compound & symmetry & method & mean-field critical temperature [K] & paramagnetic Curie temperature θp [K] & magnon bandwidth W [meV] & maximum magnon velocity [km s⁻¹] & minimum magnon velocity v_min [km s⁻¹] \\
\hline
LuCrO2 & P2/c & DFT-r2SCAN & 792 & -907 & 108 & 36 & 5.4 \\